Computed values

Task: estimate the HSE06 result for orthorhombic MnGeSe3 (Cmcm, no. 63).
Answer: total magnetic moment per atom 0.76 μ_B/atom

Q: What does r2SCAN give for FePt2Au (R-3m)?
A: The total magnetic moment per atom is 0.00 μ_B/atom.

Q: What does r2SCAN+rVV10 give for orthorhombic SrBe2B (Cmmm, no. 65)?
A: The total magnetic moment per atom is 0.00 μ_B/atom.

Task: estimate the LDA result for cubic MoCoSi (F-43m, no. 216).
Answer: total magnetic moment per atom 0.00 μ_B/atom

Task: estimate the r2SCAN result for rhombohedral Sr3CaRh8 (R3m, no. 160).
Answer: total magnetic moment per atom 0.19 μ_B/atom

Q: What does r2SCAN give for orthorhombic Ba3Al2 (Cmmm, no. 65)?
A: The total magnetic moment per atom is 0.04 μ_B/atom.

Task: estimate the r2SCAN+rVV10 result for C15 ZrZn2.
Answer: total magnetic moment per atom 0.37 μ_B/atom
As measured, ZrZn2 (Fd-3m) has a saturation moment per atom of 0.0523 μB (polycrystal, zero field, extrapolated from 2-4 T, magnetization).

Q: What does r2SCAN+U give for monoclinic CaV(PO4)2 (C2/m, no. 12)?
A: The total magnetic moment per atom is 0.00 μ_B/atom.

Q: What does r2SCAN give for monoclinic Zr2FeP2 (C2/m, no. 12)?
A: The total magnetic moment per atom is 0.00 μ_B/atom.

Q: What does r2SCAN+D4 give for trigonal PtBi2 (P31m, no. 157)?
A: The total magnetic moment per atom is 0.00 μ_B/atom.

Task: estimate the r2SCAN result for rhombohedral Eu6AsO12 (R-3, no. 148).
Answer: total magnetic moment per atom 1.84 μ_B/atom

Q: What does r2SCAN give for Nb12VAl3 (Pmmm)?
A: The total magnetic moment per atom is 0.05 μ_B/atom.

Task: estimate the r2SCAN result for cubic PdAuAl2 (Fm-3m, no. 225).
Answer: total magnetic moment per atom 0.00 μ_B/atom

Q: What does r2SCAN+U give for orthorhombic BaMo2F8 (Immm, no. 71)?
A: The total magnetic moment per atom is 0.00 μ_B/atom.

Task: estimate the r2SCAN result for tetragonal Co4Pd4Zn (I4/mmm, no. 139) (remark: the magnetic order is undecided).
Answer: total magnetic moment per atom 0.00 μ_B/atom

Q: What does r2SCAN give for hexagonal Ti5ZnGa3 (P63/mcm, no. 193)?
A: The total magnetic moment per atom is 0.00 μ_B/atom.

Q: What does r2SCAN+U give for rhombohedral SrPu(BO3)2 (R-3, no. 148)?
A: The total magnetic moment per atom is 0.40 μ_B/atom.

Q: What does r2SCAN give for Ba4Pa3VO12 (Im-3m)?
A: The total magnetic moment per atom is 0.20 μ_B/atom.

Q: What does r2SCAN give for monoclinic IrCo2PdGa4 (C2/m, no. 12) (R-3m order)?
A: The total magnetic moment per atom is 0.29 μ_B/atom.

Q: What does HISS give for VCu3 (Pm-3m)?
A: The total magnetic moment per atom is 0.87 μ_B/atom.

Task: estimate the r2SCANh result for tetragonal BeCAs2 (I-42d, no. 122).
Answer: total magnetic moment per atom 0.00 μ_B/atom

Q: What does HSE06 give for tetragonal Pd2Co3Pt2Ni (I-4m2, no. 119) (+1.5% biaxial strain in the (100) plane, other dimensions held)?
A: The total magnetic moment per atom is 1.14 μ_B/atom.

Task: estimate the r2SCAN+rVV10 result for Ga2CrS4 (P-1).
Answer: total magnetic moment per atom 0.00 μ_B/atom

Task: estimate the HSEsol result for cubic HgCr2Se4 (Fd-3m, no. 227).
Answer: total magnetic moment per atom 0.86 μ_B/atom
Experimentally, it has a saturation moment per atom of 0.806 μB (spinel).